- interface between ScNiSi and 4H-SiC (0001): DFT-r2SCAN interface energy 1.85 J m-2
- Pt3Te4 on 6H-SiC(000-1): DFT-r2SCAN interface energy 0.80 J m-2
- interface between TiAl and CdS (0001): DFT-r2SCAN interface energy -0.42 J m-2
- interface between Fe2CuGe2 and α-Ga2O3 (0001): DFT-r2SCAN interface energy 1.51 J m-2